crystal & space group & system & method & result \\
\hline
monoclinic MoCaPb2O6 & C2/m & same cell size and shape as Ba2CaMoO6 & HSE & frequency of the lowest Γ-point optical mode (negative values denote imaginary frequencies) -74.59 cm^-1 \\
hexagonal Sn3AuLa5 & P63/mcm & - & r²SCAN & number of 5s electrons per tin atom in filled states 1.4; centre of gravity of the occupied Sn 5s states with respect to the Fermi energy -6.85 eV; number of 5p electrons per tin atom in filled states 3.0; centre of gravity of the occupied Sn 5p states with respect to the Fermi energy -1.45 eV \\
ZnFeGaO4 & Imma & - & r2SCAN+U & square root of the a-axis mean-square displacement of Ga at 298 K 0.059 Å; rms displacement of Ga along the b axis at 298 K 0.068 Å; 298 K rms displacement ⟨u_c²⟩^(1/2) of gallium atoms 0.063 Å; square root of the a-axis mean-square displacement of O at 298 K 0.068 Å; rms displacement of O along the b axis at 298 K 0.069 Å; 298 K rms displacement ⟨u_c²⟩^(1/2) of oxygen atoms 0.069 Å \\
trigonal NaCsPH & P3m1 & - & r2SCAN+rVV10 shifted to the HSE06 gap & n_o(589 nm) 2.43; refractive index n in the crystallographic c direction at λ = 589 nm 2.20 \\
CdInPS & R3m & - & r2SCAN+rVV10 & 298 K rms displacement ⟨u_c²⟩^(1/2) of sulfur atoms 0.103 Å; S RMS displacement ⊥ c at 298 K 0.116 Å \\
hexagonal Bi2Ge2Te5 & P-3m1 & - & r2SCAN+rVV10 & compression modulus 35 GPa \\
LiSr3As2H & Pnma & at 300 K & r²SCAN & heat-carrier mean free path (median) 19 nm; median v_g (heat carriers) 2.2 km/s; median lifetime of heat-carrying phonons 9.5 ps \\
MnWF6 & R-3 & (01-12) surface, ending in F over 2 F & r2SCAN+U & out-of-plane displacement of outer fluorine atoms (positive away from the slab centre) 0.01 Å \\